AsP3 (Cm) was studied in r²SCAN + SOC (remark: The undoped crystal's own electrons and holes change the coefficient by 10 μV/K or more up to 10¹⁹ per cm³ at 300 K, up to 10²⁰ at 600 K and up to 10²⁰ at 900 K, and the second set's often at heavier doping and lower temperature too. Those values, of which some even have their sign reversed, hang on the gap, and on giving electrons and holes the same relaxation time. r2SCAN usually makes a gap too narrow. HSE06 gives these bands a gap of 0.55 eV), where its undoped Seebeck coefficient with scattering by density of states (300 K) equals -173 μV/K, its undoped Seebeck coefficient with scattering by density of states (600 K) equals -63 μV/K and its undoped Seebeck coefficient with scattering by density of states (900 K) equals -28 μV/K.

Within r²SCAN + SOC, HgAg2SiTeS3 (No. 8) (remark: The undoped crystal's own electrons and holes change the coefficient by 10 μV/K or more up to 10¹⁸ per cm³ at 600 K and up to 10¹⁹ at 900 K, and the second set's often at heavier doping and lower temperature too. Those values, of which some even have their sign reversed, hang on the gap, and on giving electrons and holes the same relaxation time. r2SCAN usually makes a gap too narrow. HSE06 gives these bands a gap of 1.09 eV) is found to have a undoped Seebeck coefficient with scattering by density of states (300 K) of -928 μV/K, a undoped Seebeck coefficient with scattering by density of states (600 K) of -469 μV/K and a undoped Seebeck coefficient with scattering by density of states (900 K) of -312 μV/K.

Within HSE06 + SOC, SnAg2Te2S (No. 36) is found to have a undoped Seebeck coefficient with scattering by density of states (300 K) of -830 μV/K, a undoped Seebeck coefficient with scattering by density of states (600 K) of -393 μV/K and a undoped Seebeck coefficient with scattering by density of states (900 K) of -256 μV/K.

Within r²SCAN + SOC, monoclinic NiMg2H4 is found to have a undoped Seebeck coefficient with scattering by density of states (900 K) of -897 μV/K.

MoTe2 (P-6m2) was studied in r²SCAN + SOC (remark: The undoped crystal's own electrons and holes change the coefficient by 10 μV/K or more up to 10¹⁹ per cm³ at 900 K, and the second set's often at heavier doping and lower temperature too. Those values hang on the gap, and on giving electrons and holes the same relaxation time. r2SCAN usually makes a gap too narrow. HSE06 gives these bands a gap of 1.17 eV), where its undoped Seebeck coefficient with scattering by density of states (600 K) equals -154 μV/K and its undoped Seebeck coefficient with scattering by density of states (900 K) equals -74 μV/K.

Within HSE06 + SOC, In2AgSbTe2 (No. 36) is found to have a undoped Seebeck coefficient with scattering by density of states (300 K) of -590 μV/K, a undoped Seebeck coefficient with scattering by density of states (600 K) of -288 μV/K and a undoped Seebeck coefficient with scattering by density of states (900 K) of -191 μV/K.

FePSe (No. 14) was studied in r²SCAN + SOC (remark: The undoped crystal's own electrons and holes change the coefficient by 10 μV/K or more up to 10¹⁹ per cm³ at 900 K, and the second set's often at heavier doping and lower temperature too. Those values, of which some even have their sign reversed, hang on the gap, and on giving electrons and holes the same relaxation time. r2SCAN usually makes a gap too narrow), where its undoped Seebeck coefficient with scattering by density of states (600 K) equals -500 μV/K and its undoped Seebeck coefficient with scattering by density of states (900 K) equals -404 μV/K.

Within r²SCAN + SOC, ordered Ba1.5Sr0.5Sn (No. 72) (remark: The undoped crystal's own electrons and holes change the coefficient by 10 μV/K or more up to 10¹⁸ per cm³ at 300 K, up to 10¹⁹ at 600 K and up to 10²⁰ at 900 K, and the second set's often at heavier doping and lower temperature too. Those values hang on the gap, and on giving electrons and holes the same relaxation time. r2SCAN usually makes a gap too narrow) is found to have a undoped Seebeck coefficient with scattering by density of states (300 K) of -150 μV/K.

Within HSE06 + SOC, SrCaZnP2 (Cmc21) is found to have a undoped Seebeck coefficient with scattering by density of states (600 K) of 320 μV/K and a undoped Seebeck coefficient with scattering by density of states (900 K) of 95 μV/K.

InZn3CuS5 (No. 1) was studied in r²SCAN + SOC (remark: The undoped crystal's own electrons and holes change the coefficient by 10 μV/K or more up to 10¹⁸ per cm³ at 900 K, and the second set's often at heavier doping and lower temperature too. Those values hang on the gap, and on giving electrons and holes the same relaxation time. r2SCAN usually makes a gap too narrow. HSE06 gives these bands a gap of 2.18 eV), where its undoped Seebeck coefficient with scattering by density of states (900 K) equals -694 μV/K.

Within r²SCAN + SOC, SnRhCuS4 (No. 74) (remark: The undoped crystal's own electrons and holes change the coefficient by 10 μV/K or more up to 10¹⁸ per cm³ at 600 K and up to 10¹⁹ at 900 K, and the second set's often at heavier doping and lower temperature too. Those values, of which some even have their sign reversed, hang on the gap, and on giving electrons and holes the same relaxation time. r2SCAN usually makes a gap too narrow. HSE06 gives these bands a gap of 1.55 eV) is found to have a undoped Seebeck coefficient with scattering by density of states (600 K) of -547 μV/K and a undoped Seebeck coefficient with scattering by density of states (900 K) of -433 μV/K.

Within r²SCAN + SOC, CuYS2 (No. 19) (remark: The undoped crystal's own electrons and holes change the coefficient by 10 μV/K or more up to 10¹⁸ per cm³ at 900 K, and the second set's often at heavier doping and lower temperature too. Those values hang on the gap, and on giving electrons and holes the same relaxation time. r2SCAN usually makes a gap too narrow. HSE06 gives these bands a gap of 2.10 eV) is found to have a undoped Seebeck coefficient with scattering by density of states (900 K) of -725 μV/K.

Within r²SCAN + SOC, roquesite (InCuS2) (remark: The undoped crystal's own electrons and holes change the coefficient by 10 μV/K or more up to 10¹⁹ per cm³ at 600 K and up to 10²⁰ at 900 K, and the second set's often at heavier doping and lower temperature too. Those values, of which some even have their sign reversed, hang on the gap, and on giving electrons and holes the same relaxation time. r2SCAN usually makes a gap too narrow. HSE06 gives these bands a gap of 1.19 eV) is found to have a undoped Seebeck coefficient with scattering by density of states (300 K) of -522 μV/K, a undoped Seebeck coefficient with scattering by density of states (600 K) of -234 μV/K and a undoped Seebeck coefficient with scattering by density of states (900 K) of -148 μV/K.

InGeS3 (No. 12) was studied in HSE06 + SOC, where its undoped Seebeck coefficient with scattering by density of states (900 K) equals -772 μV/K.

Within HSE06 + SOC, Ba3Cd2Sb4 (C2/m) is found to have a undoped Seebeck coefficient with scattering by density of states (300 K) of -32 μV/K, a undoped Seebeck coefficient with scattering by density of states (600 K) of -44 μV/K and a undoped Seebeck coefficient with scattering by density of states (900 K) of -59 μV/K.

1T-SnSe2 (No. 164) was studied in HSE06 + SOC, where its undoped Seebeck coefficient with scattering by density of states (600 K) equals -872 μV/K and its undoped Seebeck coefficient with scattering by density of states (900 K) equals -635 μV/K.

tetragonal InAgSe2 was studied in r²SCAN + SOC (remark: The undoped crystal's own electrons and holes change the coefficient by 10 μV/K or more up to 10¹⁸ per cm³ at 600 K and up to 10¹⁹ at 900 K, and the second set's often at heavier doping and lower temperature too. Those values, of which some even have their sign reversed, hang on the gap, and on giving electrons and holes the same relaxation time. r2SCAN usually makes a gap too narrow. HSE06 gives these bands a gap of 0.90 eV), where its undoped Seebeck coefficient with scattering by density of states (300 K) equals -613 μV/K, its undoped Seebeck coefficient with scattering by density of states (600 K) equals -295 μV/K and its undoped Seebeck coefficient with scattering by density of states (900 K) equals -188 μV/K.

ordered W0.5Mo0.5S2 (No. 187) was studied in r²SCAN + SOC (remark: The undoped crystal's own electrons and holes change the coefficient by 10 μV/K or more up to 10¹⁸ per cm³ at 900 K, and the second set's often at heavier doping and lower temperature too. Those values hang on the gap, and on giving electrons and holes the same relaxation time. r2SCAN usually makes a gap too narrow. HSE06 gives these bands a gap of 1.34 eV), where its undoped Seebeck coefficient with scattering by density of states (600 K) equals 589 μV/K and its undoped Seebeck coefficient with scattering by density of states (900 K) equals 428 μV/K.

Within r²SCAN + SOC, CoPSe (No. 14) (remark: The undoped crystal's own electrons and holes change the coefficient by 10 μV/K or more up to 10¹⁹ per cm³ at 600 K and up to 10²⁰ at 900 K, and the second set's often at heavier doping and lower temperature too. Those values hang on the gap, and on giving electrons and holes the same relaxation time. r2SCAN usually makes a gap too narrow. HSE06 gives these bands a gap of 0.92 eV) is found to have a undoped Seebeck coefficient with scattering by density of states (300 K) of 475 μV/K, a undoped Seebeck coefficient with scattering by density of states (600 K) of 268 μV/K and a undoped Seebeck coefficient with scattering by density of states (900 K) of 197 μV/K.

Ba5As2O2 (No. 46) was studied in r²SCAN + SOC, where its undoped Seebeck coefficient with scattering by density of states (900 K) equals -743 μV/K.

Within r²SCAN + SOC, FeOCl-type TiNBr (remark: The undoped crystal's own electrons and holes change the coefficient by 10 μV/K or more up to 10¹⁸ per cm³ at 900 K, and the second set's often at heavier doping and lower temperature too. Those values hang on the gap, and on giving electrons and holes the same relaxation time. r2SCAN usually makes a gap too narrow. HSE06 gives these bands a gap of 1.61 eV) is found to have a undoped Seebeck coefficient with scattering by density of states (600 K) of 59 μV/K and a undoped Seebeck coefficient with scattering by density of states (900 K) of 28 μV/K.

Within r²SCAN + SOC, HgCdTe2 (P-4m2) (remark: The undoped crystal's own electrons and holes change the coefficient by 10 μV/K or more up to 10¹⁸ per cm³ at 300 K, up to 10¹⁹ at 600 K and up to 10¹⁹ at 900 K, and the second set's often at heavier doping and lower temperature too. Those values, of which some even have their sign reversed, hang on the gap, and on giving electrons and holes the same relaxation time. r2SCAN usually makes a gap too narrow. HSE06 gives these bands a gap of 0.45 eV) is found to have a undoped Seebeck coefficient with scattering by density of states (300 K) of -105 μV/K, a undoped Seebeck coefficient with scattering by density of states (600 K) of -50 μV/K and a undoped Seebeck coefficient with scattering by density of states (900 K) of -39 μV/K.

Within HSE06 + SOC, BaSrAg2As2 (P-3m1) is found to have a undoped Seebeck coefficient with scattering by density of states (300 K) of -569 μV/K and a undoped Seebeck coefficient with scattering by density of states (900 K) of 124 μV/K.

half-Heusler PdErSb was studied in HSE06, where its undoped Seebeck coefficient with scattering by density of states (300 K) equals 681 μV/K, its undoped Seebeck coefficient with scattering by density of states (600 K) equals 356 μV/K and its undoped Seebeck coefficient with scattering by density of states (900 K) equals 247 μV/K.

Within HSE06 + SOC, LuIrSi (Pnma) is found to have a undoped Seebeck coefficient with scattering by density of states (300 K) of -4 μV/K, a undoped Seebeck coefficient with scattering by density of states (600 K) of -3 μV/K and a undoped Seebeck coefficient with scattering by density of states (900 K) of -3 μV/K.

SrGa2As2 (P2/m) was studied in HSE06 + SOC, where its undoped Seebeck coefficient with scattering by density of states (600 K) equals -611 μV/K and its undoped Seebeck coefficient with scattering by density of states (900 K) equals -342 μV/K.

alpha-ZrI2 (No. 11) was studied in r²SCAN + SOC (remark: The undoped crystal's own electrons and holes change the coefficient by 10 μV/K or more up to 10¹⁸ per cm³ at 300 K, up to 10²⁰ at 600 K and up to 10²⁰ at 900 K, and the second set's often at heavier doping and lower temperature too. Those values, of which some even have their sign reversed, hang on the gap, and on giving electrons and holes the same relaxation time. r2SCAN usually makes a gap too narrow), where its undoped Seebeck coefficient with scattering by density of states (300 K) equals 291 μV/K, its undoped Seebeck coefficient with scattering by density of states (600 K) equals 132 μV/K and its undoped Seebeck coefficient with scattering by density of states (900 K) equals 34 μV/K.

γ-MoC (P-6m2) was studied in r²SCAN + SOC (remark: The undoped crystal's own electrons and holes change the coefficient by 10 μV/K or more up to 10²¹ per cm³ at 300 K, up to 10²¹ at 600 K and up to 10²¹ at 900 K, and the second set's often at heavier doping and lower temperature too. Those values hang on the overlap, and on giving electrons and holes the same relaxation time. r2SCAN can close a real gap. HSE06 gives these bands no gap), where its undoped Seebeck coefficient with scattering by density of states (300 K) equals 0 μV/K, its undoped Seebeck coefficient with scattering by density of states (600 K) equals 1 μV/K and its undoped Seebeck coefficient with scattering by density of states (900 K) equals 1 μV/K.

Within HSE06 + SOC, TiS3 (No. 11) is found to have a undoped Seebeck coefficient with scattering by density of states (600 K) of 93 μV/K and a undoped Seebeck coefficient with scattering by density of states (900 K) of 79 μV/K.

antiperovskite TlSm3C was studied in r²SCAN + SOC (remark: The undoped crystal's own electrons and holes change the coefficient by 10 μV/K or more up to 10²⁰ per cm³ at 300 K, up to 10²¹ at 600 K and up to 10²¹ at 900 K, and the second set's often at heavier doping and lower temperature too. Those values hang on the overlap, and on giving electrons and holes the same relaxation time. r2SCAN can close a real gap. In the DFT code and without spin-orbit coupling, HSE06 gives these bands no gap), where its undoped Seebeck coefficient with scattering by density of states (300 K) equals 2 μV/K, its undoped Seebeck coefficient with scattering by density of states (600 K) equals -12 μV/K and its undoped Seebeck coefficient with scattering by density of states (900 K) equals -32 μV/K.

Within HSE06 + SOC, Ag3YTe3 (No. 148) is found to have a undoped Seebeck coefficient with scattering by density of states (900 K) of 621 μV/K.

Within r²SCAN + SOC, vacancy-ordered double perovskite Rb2SnBr6 (Fm-3m) is found to have a undoped Seebeck coefficient with scattering by density of states (900 K) of -828 μV/K.